Crystal  Symmetry  Functional  Result
rocksalt YSb  -  r²SCAN+rVV10, at 300 K with vibrations  volume of the conventional unit cell 238.7 Å³; number of formula units Z 4
Li2In2STe3  C2  MACE-MPA-0 (machine-learned potential)  volume of the conventional unit cell 491.1 Å³; number of atoms in the cell 16
GaCaGeH  P3m1, No. 156  DFT-LDA  volume of the conventional unit cell (4 atoms) 65.82 Å³
GaCo6Mn5  Cmmm, No. 65  r2SCAN meta-GGA  volume of the conventional unit cell (24 atoms) 274.3 Å³; volume per atom 11.43 Å³
Mg2YS3  P-3m1, No. 164  r2SCAN meta-GGA  volume of the conventional unit cell 113.2 Å³; number of formula units Z 1
LuAsSb  P4/nmm  SevenNet-0 (machine-learned potential)  volume of the conventional unit cell 142.1 Å³; number of formula units Z 2; volume per atom 23.69 Å³
ordered BaTe0.5S0.5  P4/mmm, No. 123  DFT-LDA  volume of the conventional unit cell (4 atoms) 144.7 Å³
TaNbV4  F-43m  r2SCAN meta-GGA  volume of the conventional unit cell 360.0 Å³; number of formula units Z 4; volume per atom 15.00 Å³
CuCo2Ni3  C2/m  GGA-PBEsol  volume of the conventional unit cell 126.5 Å³; number of atoms in the cell 12
Lu3CuO6  P-1  HSE06 hybrid DFT  volume of the conventional unit cell 123.8 Å³; number of formula units Z 1
Ba8AuN2  C2/m  r²SCAN+rVV10  volume of the conventional unit cell (Z = 2) 1130 Å³; volume per atom 51.38 Å³
Rb2La4O7  R3m  r2SCAN meta-GGA  volume of the conventional unit cell (hexagonal axes, 39 atoms) 736.3 Å³